First-principles data

| Compound | Space group | System | Functional | Remark | Result | observed |
|---|---|---|---|---|---|---|
| Sc3Pd2PtIn3 | P-62m | - | r²SCAN | - | Pt–In nearest-neighbor distance 2.73 Å; Pd–In nearest-neighbor distance 2.78 Å; Sc–Pd nearest-neighbor distance 2.92 Å | - |
| LiPdSr₂As₂ | P6̄m2, no. 187 | - | PET-MAD-S 1.6 (machine-learned potential) | - | c44 30.31 GPa; ν (Hill average) 0.280; aggregate compressional wave velocity V_P 4.235 km s⁻¹; transverse sound velocity v_t of the polycrystalline aggregate 2.340 km s⁻¹; θ_D from elastic constants 270.6 K | - |
| Ti₅CN₄ | I4/mmm, no. 139 | neutral vacancy on the C sublattice, 50-atom supercell, referenced to the pure elements | LDA | doubtful: it includes the strain energy of another functional's geometry | energy of formation 0.89 eV | - |
| Pb2Se5 | P1 | - | HSE06 with spin–orbit coupling | - | conductivity-to-relaxation-time ratio (undoped, most conductive direction, 300 K) 4e-05 ×10¹⁸ per Ω m s; conductivity-to-relaxation-time ratio (undoped, most conductive direction, 600 K) 0.048 ×10¹⁸ per Ω m s; conductivity-to-relaxation-time ratio (undoped, most conductive direction, 900 K) 0.71 ×10¹⁸ per Ω m s; second-largest eigenvalue of the σ/τ tensor at zero doping and 300 K 1.3e-05 ×10¹⁸ per Ω m s; second-largest eigenvalue of the σ/τ tensor at zero doping and 600 K 0.012 ×10¹⁸ per Ω m s; second-largest eigenvalue of the σ/τ tensor at zero doping and 900 K 0.17 ×10¹⁸ per Ω m s | - |
| Al₂CuNb | P4/mmm, no. 123 | - | r²SCAN | - | bulk modulus B_0 148 GPa | - |
| CaGe₃S₄ | Cmcm, no. 63 | electrons as charge carriers | r²SCAN with spin–orbit coupling | The undoped crystal's own electrons and holes change the coefficient by 10 μV/K or more up to 10¹⁸ per cm³ at 900 K, and the second set's often at heavier doping and lower temperature too. Those values hang on the gap, and on giving electrons and holes the same relaxation time. r2SCAN usually makes a gap too narrow. HSE06 gives these bands a gap of 1.10 eV | S (900 K, doping 1e+18 cm⁻³) -510 μV K⁻¹; S (900 K, doping 1e+19 cm⁻³) -452 μV K⁻¹; S (900 K, doping 1e+20 cm⁻³) -273 μV K⁻¹; S (900 K, doping 1e+21 cm⁻³) -133 μV K⁻¹ | - |
| ZnTlRbSiTe₄(112̄) surface | C2/c, no. 15 | - | r²SCAN | - | surface energy σ 0.14 J m-2 | - |
| SnHgSr₂ | P4/mmm, no. 123 | - | GGA-PBEsol | - | volume per atom 31.3 Å^3/atom | - |
| Ca2NiGe3 | Pmm2 | - | r²SCAN | - | ΔE_f -0.59 eV atom⁻¹ | - |
| CsIO3 | R3m | - | GGA-PBE | - | ΔE_f -0.95 eV atom⁻¹ | CsIO3 (phase not stated): formation enthalpy -526.3 kJ/mol, or -1.091 eV/atom (298 K) |
| PtRhLa₄ | C2/c, no. 15 | - | r²SCAN | - | (ρλ)_max (worst transport axis) 30.2 ×10⁻¹⁶ Ω m² | - |
| AuCu₂Ca₂ | C2/m, no. 12 | - | r²SCAN | - | bulk modulus B_0 55 GPa | - |
| Ni₂YGeP | I4mm, no. 107 | - | r²SCAN | - | lowest Γ-point phonon frequency excluding acoustic modes (imaginary reported as negative) 113.4 cm^-1 | - |
| ordered HfS₁.₅Te₀.₅ | - | neutral antisite Te on the S sublattice (site 3 of 3) in a sheet, 36 atoms per supercell | r²SCAN | - | thickness excluding van der Waals radii 3.850 Å; average outward relaxation of the first-neighbor shell around the defect 0.023 Å; max. displacement of host atoms 0.079 Å | - |
| SnSrS₂ | Cm, no. 8 | - | r²SCAN with spin–orbit coupling | The undoped crystal's own electrons and holes change the coefficient by 10 μV/K or more up to 10¹⁸ per cm³ at 900 K, and the second set's often at heavier doping and lower temperature too. Those values hang on the gap, and on giving electrons and holes the same relaxation time. r2SCAN usually makes a gap too narrow. HSE06 gives these bands a gap of 0.82 eV | thermopower S at room temperature (undoped, direction of third-highest electrical conductivity) 339 μV K⁻¹; thermopower S at 600 K (undoped, direction of third-highest electrical conductivity) 208 μV K⁻¹; thermopower S at 900 K (undoped, direction of third-highest electrical conductivity) 150 μV K⁻¹ | - |
| Zn₃Au₈Cu₂ | Cmmm, no. 65 | - | r²SCAN | - | (ρλ)_max (worst transport axis) 13.4 ×10⁻¹⁶ Ω m² | - |